First-principles data

According to DFT-r2SCAN, α-quartz-type gallium orthoarsenate (at 600 K) has a median phonon MFP for thermal transport of 14 nm, a v_median of heat-carrying phonons of 2.3 km/s and a median τ of heat-carrying phonons of 4.7 ps.
At the DFT-r2SCAN level, N on As's site next to O on As's site in zinc-blende GaAs (space group F-43m) (remark: the host may rearrange around N_As–O_As(-1)) shows a transition level (+/-) above E_v of 0.64 eV.
At the r2SCAN+rVV10 level, Ba5Sb4 (space group Cmce) (at 300 K) shows a κ_lat of 0.96 W/(m K), an isotopically pure lattice thermal conductivity of 0.96 W/(m K), a κ_L at 100 nm grain size of 0.76 W/(m K), a phonon thermal diffusivity of 0.96 mm²/s, a constant-volume volumetric heat capacity ρc_v of 1.00 MJ/(m³ K) and a heat-capacity-weighted phonon–phonon linewidth in per cent of frequency of 2.0.
According to r2SCAN+rVV10, SrXe3F18P2 (space group C2/m) has a mean Sr Bader volume of 15.6 Å^3, a mean P Bader volume of 2.2 Å^3, a mean Xe Bader volume of 32.0 Å^3 and a mean F Bader volume of 14.3 Å^3.
At the DFT-HSE06 level, the (C_O + C_O) complex in β-gallia (remark: C_O–C_O(+6) may not be converged; the host may rearrange around C_O–C_O(+6)) shows a metastable transition level (6+/5+) above E_v of 0.88 eV and a metastable transition level (6+/5+) below E_c of 3.30 eV.
At the mTASK level, Cd2PbTe3 (space group Cc) shows an average electron effective mass of 0.45 m_0.
At the DFT-r2SCAN level, MoNb2B2 (space group P4/mbm) shows a Nb 4d orbital occupancy per atom of 4.0, a centre of gravity of the occupied Nb 4d states with respect to the Fermi energy of -3.19 eV, a Mo 4d orbital occupancy per atom of 5.1, a centre of gravity of the occupied Mo 4d states with respect to the Fermi energy of -2.74 eV, a B 2p orbital occupancy per atom of 2.5 and a centre of gravity of the occupied B 2p states with respect to the Fermi energy of -3.76 eV.
According to r2SCAN+U, Ti2Zr5Hf2O9 (space group P31m) has a total magnetic moment per atom of 0.0 μ_B/atom.